Calculated properties

## non-crystalline Hf0.54La0.24Al0.11Ti0.11O1.825
r2SCAN+rVV10 results
remark: a learned potential made the glass
amorphous limit of thermal conductivity (Cahill–Pohl) at 300 K: 0.87 W/m-K
glass-limit thermal conductivity from Cahill's formula for T ≫ ΘD: 0.96 W/m-K
compressional wave velocity: 4.79 km s⁻¹
shear wave velocity: 2.40 km s⁻¹

## monoclinic PbCrO4(110) slab, spin-restricted
r2SCAN+rVV10 results
specific surface energy: 0.40 J m⁻²

## hexagonal CdS, H interstitial (H_{i})
r2SCAN+rVV10 with HSE06 band edges results
(1-/1+) transition level above the valence band: 1.96 eV
(1-/1+) transition level below the conduction band: 0.27 eV

## KCdP (space group P4/nmm, #129)
HSE06 hybrid DFT results
calculated E_gap: 1.33 eV

## Dy2Ru3Ga9 (space group Cmcm, #63)
r2SCAN meta-GGA results
first-neighbor distance r(Ru–Ga): 2.53 Å
first-neighbor distance r(Dy–Ga): 3.01 Å

## LiFe2F7 (space group P21/c)
r2SCAN+U results
remark: without scattering by spins
a-axis lattice thermal conductivity κ_lat at 300 K (r2SCAN+U, phonon BTE): 2.04 W/m-K
b-axis lattice thermal conductivity κl at T = 300 K from Boltzmann transport theory at the r²SCAN+U level: 2.56 W/m-K
lattice thermal conductivity along the c axis at 300 K (BTE, r2SCAN+U): 3.18 W/m-K
r2SCAN+U Boltzmann-transport lattice thermal conductivity κl along the highest-κ direction at 300 K: 3.20 W/m-K
average κL at 300 K without isotope scattering (r2SCAN+U, phonon BTE): 2.60 W/m-K

## In2AsP (001)–dimolybdenum nitride interface
r2SCAN meta-GGA results
areal energy density of the interface: 0.76 J m⁻²

## U2O2Cl5 (space group Cmmm, #65)
r2SCAN+U results
volume per atom: 26.9 Å3/atom

## Bi10Mo3O24 (space group C2, #5), O vacancy (V_{O}), 4c site (0.11, 0.76, 0.42)
DD-RSH-CAM results
(1+/2+) double donor level above the valence band: 3.34 eV
(1+/2+) double donor level below the conduction band: 1.24 eV

## C9H12N4O (space group P-1, #2)
r2SCAN+rVV10 results
volume per atom: 8.5 Å3/atom

## Tb2Mo3Si4 (space group P21/c), (001) surface, ending in half a plane of Mo over Tb
r2SCAN meta-GGA results
specific surface energy: 2.17 J m⁻²

## amorphous Hf48Ti22La20Ba10 oxide
r2SCAN+rVV10 results
remark: a learned potential made the glass
high-frequency dielectric constant: 4.22
static dielectric constant κ: 21.0

## SrPd2As (space group Pnma)
r2SCAN meta-GGA results
bare Drude plasma energy: 2.40 eV
smallest principal value of unscreened ħω_p: 1.45 eV
lowest-energy plasmon: 11.90 eV
percentage of solar radiation absorbed by an opaque slab: 55 %
visible light transmission (VLT) through a 10 nm film: 32 %
width of the hyperbolic region: 0.00 eV

## Al(SO4)F (space group C2/c), at 300 K
r2SCAN meta-GGA results
single-grain lattice thermal conductivity κl (a axis, 100 nm grain): 6.1 W/m-K
phonon thermal conductivity in the b direction inside one 100 nm grain: 5.9 W/m-K
c-axis lattice thermal conductivity of a single 100 nm grain: 6.7 W/m-K

## Pd5SbAs (space group P4/mmm), 121Sb Mössbauer spectrum
r2SCAN meta-GGA results
δIS (Sb, rel. to InSb): 0.97 mm/s
electric quadrupole interaction parameter eQV_zz for antimony: -0.94 mm/s
main component Vzz of the EFG tensor at Sb: 2.15 ×10²¹ V/m²
EFG asymmetry parameter η at the Sb site: 0.00

## Cs2Mn3Te4 (space group Ibam, #72)
r2SCAN+rVV10 results
Cs 5p electron count per atom (filled states): 6.0
occupied Cs 5p band center relative to the valence band maximum: -8.51 eV
Mn 3d electron count per atom (filled states): 5.4
occupied Mn 3d band center relative to the valence band maximum: -2.71 eV
Te 5s electron count per atom (filled states): 1.8
occupied Te 5s band center relative to the valence band maximum: -10.46 eV

## Ba3P4O13 (space group P-1, #2), temperature: 300 K
r2SCAN meta-GGA results
phonon thermal conductivity in the b direction inside one 100 nm grain: 0.79 W/m-K

## ordered CoGa0.5Al0.5(100) slab (space group P4/mmm, #123), CoGa-terminated, with CoAl beneath
r2SCAN meta-GGA results
work function φ: 4.98 eV

## Mo3Ru5 (space group P-6m2)
PET-OMAD-S (machine-learned potential) results
E_form: 0.05 eV per atom

## Sr2NF (space group I41/amd)
r2SCAN shifted to the HSE06 gap results
index of refraction at 589 nm for light polarized perpendicular to the c-axis: 2.26
n (E ∥ c, λ = 589 nm): 2.44

## MnSnGeO6 (space group P42nm)
r2SCAN+U results
E_form: -1.87 eV per atom

## RbAlCl4 (space group Pnma)
r2SCAN+rVV10 results
effective mass of holes in the b direction: 1.9 m_0
effective mass of holes in the c direction: 12 m_0
effective mass of holes in the a direction: 36 m_0

## TiMo3 (space group Immm)
r2SCAN+D3(BJ)-ATM results
volume per atom: 15.5 Å3/atom

## Sc2Co4Ga3 (space group C2/m, #12)
r2SCAN meta-GGA results
intraband plasma frequency: 2.68 eV
RMS Fermi velocity: 3.70 ×10⁵ m/s
ρ0λ product: 27.6 ×10⁻¹⁶ Ω m²
smallest principal plasma frequency: 1.57 eV
Drude plasma energy (maximum over directions): 3.28 eV
resistivity × MFP along the best axis: 19.3 ×10⁻¹⁶ Ω m²

## La3FeGa3Ge2 (space group P-62m)
r2SCAN meta-GGA results
electronic density of states at the Fermi level N(EF): 0.24 per eV per atom

## P4/nmm BaHCl(001) on Fm-3m BaO(100)
r2SCAN+rVV10 results
work of separation: 0.26 J m⁻²
shortest distance across the interface: 3.27 Å
interface dipole (ID): 0.38 eV

## V4FeRh (space group P4/mmm, #123)
r2SCAN meta-GGA results
wavelength of the reflectance dip: 400 nm
reflectivity at the dip: 57 %

## CaInSn (space group P63/mmc, #194)
GGA-PBEsol results
shear modulus μ: 22 GPa
elastic modulus (E): 57 GPa

## LiCaMgSiN3 (space group C2/m, #12), temperature: 600 K
r2SCAN meta-GGA results
frequency below which phonons contribute 50% of κL: 107 1/cm
frequency below which phonons contribute 90% of κL: 440 1/cm

## TaVGe (space group Pnma, #62)
r2SCAN meta-GGA results
R at λ = 450 nm: 49 %
R at λ = 550 nm: 49 %
R at λ = 633 nm: 52 %
R at λ = 650 nm: 53 %

## W2Ti2S7Se (space group P3m1, #156)
rVV10 results
remark: without LO-TO splitting
highest-frequency Γ mode without LO–TO splitting: 397 1/cm

## Rb2CsNbO4 (space group I-42m, #121)
HSE06 hybrid DFT results
calculated minimum direct energy gap: 4.981 eV